{"formula": "Ti3Sc2B10", "sg": "P6/mmm", "case": "spin-orbit: if heavy", "xc": "phonons alone in r2SCAN, at 300 K", "ρph(300 K) from r2SCAN with any SOC correction [micro-ohm cm]": 10.93, "electron λ_mfp (300 K, r2SCAN, any SOC correction applied) [nm]": 17.6}